PBE0 predicts that the V_{O} defect in corundum (alumina) has a metastable (-/0) defect level above the top of the valence band of 8.30 eV and a metastable (2-/-) defect level above the top of the valence band of 8.25 eV. r²SCAN gives the H_{i}–N_{O} pair in cubic indium oxide (remark: N_O–H_i(+4) may not be converged) a metastable (4+/5+) defect level above the top of the valence band of -0.73 eV. r²SCAN predicts that Al on Ga's site next to interstitial F in wurtzite GaN (P63mc) (remark: Al_Ga–F_i can rearrange into a lower defect) has a metastable (0/+) defect level above the top of the valence band of 0.03 eV and a metastable (-/0) defect level above the top of the valence band of 0.14 eV. r²SCAN predicts that the Ta_{Zr}–Cl_{O} pair in monoclinic zirconia (P21/c) has a metastable (3+/4+) defect level above the top of the valence band of -0.20 eV, a metastable (2+/3+) defect level above the top of the valence band of -0.43 eV, a metastable (-/0) defect level above the top of the valence band of 4.21 eV and a metastable (2-/-) defect level above the top of the valence band of 4.33 eV. r²SCAN predicts that the O_{i}–Mg_{Si} pair in beta-silicon nitride (remark: Mg_Si–O_i can rearrange into a lower defect) has a metastable (3-/2-) defect level above the top of the valence band of 3.07 eV. HSE gives the H_{i}–V_{Y} pair in cubic yttrium oxide (Ia-3) a metastable (-/0) defect level above the top of the valence band of 1.37 eV, a metastable (-/0) defect level below the bottom of the conduction band of 4.29 eV, a metastable (2-/-) defect level above the top of the valence band of 1.49 eV, a metastable (2-/-) defect level below the bottom of the conduction band of 4.17 eV, a metastable (4-/3-) defect level above the top of the valence band of 4.09 eV and a metastable (4-/3-) defect level below the bottom of the conduction band of 1.57 eV. HSE predicts that the V_{O}–Si_{Hf} pair in ordered Hf0.5Zr0.5O2 (Pc) (long-range-ordered alloy) has a metastable (+/2+) defect level above the top of the valence band of 4.19 eV, a metastable (+/2+) defect level below the bottom of the conduction band of 1.39 eV, a metastable (0/+) defect level above the top of the valence band of 4.07 eV and a metastable (0/+) defect level below the bottom of the conduction band of 1.51 eV. PBE0 predicts that the N_{O} defect in hexagonal lanthanum oxide (P-3m1) (remark: the host may rearrange around N_O(+5); N_O(+5) may not be converged) has a metastable (5+/6+) defect level above the top of the valence band of 0.66 eV. HSE gives the H_{i}–F_{O} pair in low quartz (silica) a metastable (+/2+) defect level above the top of the valence band of 4.77 eV, a metastable (+/2+) defect level below the bottom of the conduction band of 3.01 eV, a metastable (0/+) defect level above the top of the valence band of 1.18 eV, a metastable (0/+) defect level below the bottom of the conduction band of 6.61 eV, a metastable (2-/-) defect level above the top of the valence band of 6.31 eV and a metastable (2-/-) defect level below the bottom of the conduction band of 1.47 eV. HSE predicts that La on Hf's site next to Mg on Hf's site in monoclinic HfO2 (P21/c) (remark: the host may rearrange around La_Hf–Mg_Hf(-1)) has a metastable (2-/-) defect level above the top of the valence band of 1.92 eV and a metastable (2-/-) defect level below the bottom of the conduction band of 3.76 eV. HSE predicts that Se on As's site next to a vacancy of As in zinc-blende GaAs (F-43m) (remark: Se_As–v_As(-2) can rearrange into a lower defect; Se_As–v_As can rearrange into a lower defect) has a metastable (2-/-) defect level above the top of the valence band of 1.19 eV and a metastable (2-/-) defect level below the bottom of the conduction band of 0.16 eV. PBE0 gives the V_{Si} defect in zircon-type hafnium silicate (remark: v_Si(+2) can rearrange into a lower defect; the host may rearrange around v_Si(+2); v_Si can rearrange into a lower defect) a metastable (+/2+) defect level above the top of the valence band of 0.91 eV. r²SCAN gives the V_{In}–N_{P} pair in zinc-blende indium phosphide (F-43m) (remark: N_P–v_In(+3) can rearrange into a lower defect; the host may rearrange around N_P–v_In(+3); N_P–v_In can rearrange into a lower defect) a metastable (2+/3+) defect level above the top of the valence band of 0.25 eV. HSE gives the V_{Se} defect in sphalerite zinc selenide a metastable (+/2+) defect level above the top of the valence band of 1.88 eV, a metastable (+/2+) defect level below the bottom of the conduction band of 0.53 eV, a metastable (0/+) defect level above the top of the valence band of 0.93 eV and a metastable (0/+) defect level below the bottom of the conduction band of 1.49 eV. HSE predicts that P on Si's site in ZrSiO4 (I41/amd) has a metastable (0/+) defect level above the top of the valence band of 5.96 eV, a metastable (0/+) defect level below the bottom of the conduction band of 0.50 eV, a metastable (-/0) defect level above the top of the valence band of 5.25 eV and a metastable (-/0) defect level below the bottom of the conduction band of 1.20 eV. HSE gives B on Ge's site next to interstitial H in zinc-blende SiGe (F-43m) (an ordered alloy) a metastable (2-/-) defect level above the top of the valence band of 0.76 eV and a metastable (2-/-) defect level below the bottom of the conduction band of 0.34 eV. HSE predicts that F on O's site next to N on O's site in rutile SnO2 (P42/mnm) (remark: F_O–N_O(+5) may not be converged; the host may rearrange around F_O–N_O(+5)) has a metastable (4+/5+) defect level above the top of the valence band of 0.82 eV and a metastable (4+/5+) defect level below the bottom of the conduction band of 2.02 eV. HSE gives F on O's site next to a vacancy of Ge in rutile GeO2 (P42/mnm) (remark: the host may rearrange around F_O–v_Ge(0); F_O–v_Ge can rearrange into a lower defect) a metastable (-/0) defect level above the top of the valence band of 1.64 eV and a metastable (-/0) defect level below the bottom of the conduction band of 2.10 eV. HSE gives F on O's site next to Sn on Ga's site in β-Ga2O3 (C2/m) a metastable (+/2+) defect level above the top of the valence band of 4.04 eV, a metastable (+/2+) defect level below the bottom of the conduction band of 0.15 eV, a metastable (0/+) defect level above the top of the valence band of 3.55 eV and a metastable (0/+) defect level below the bottom of the conduction band of 0.63 eV. r²SCAN gives interstitial H in MgO (Fm-3m) a metastable (0/+) defect level above the top of the valence band of 4.54 eV and a metastable (-/0) defect level above the top of the valence band of 3.51 eV. r²SCAN gives the V_{Te}–Cl_{Te} pair in cubic cadmium telluride a metastable (2+/3+) defect level above the top of the valence band of 0.73 eV.